DFT results

According to r2SCAN, HfZrMoCu (space group F-43m) has an average atomic basin volume of hafnium from Bader analysis of 15.4 Å^3, an average atomic basin volume of zirconium from Bader analysis of 14.8 Å^3, an average atomic basin volume of molybdenum from Bader analysis of 23.4 Å^3 and an average atomic basin volume of copper from Bader analysis of 17.1 Å^3.

At the r2SCAN level, MgPd<sub>2</sub>Zn<sub>2</sub> (space group P4/mbm) shows an average atomic basin volume of magnesium from Bader analysis of 6.5 Å^3, an average atomic basin volume of palladium from Bader analysis of 21.7 Å^3 and an average atomic basin volume of zinc from Bader analysis of 13.2 Å^3.

At the r2SCAN level, Ni6Zn5Ge (space group Cmmm) shows an average atomic basin volume of nickel from Bader analysis of 11.9 Å^3, an average atomic basin volume of zinc from Bader analysis of 11.1 Å^3 and an average atomic basin volume of germanium from Bader analysis of 13.1 Å^3.

According to r2SCAN, Ca<sub>2</sub>MnS<sub>3</sub> (space group Pnma) has an average atomic basin volume of calcium from Bader analysis of 13.7 Å^3, an average atomic basin volume of manganese from Bader analysis of 12.7 Å^3 and an average atomic basin volume of sulfur from Bader analysis of 29.9 Å^3.